Calculated properties

With r2SCAN+rVV10, we obtain for TlTe2S4 [C2] a V/N of 29 Å^3/atom.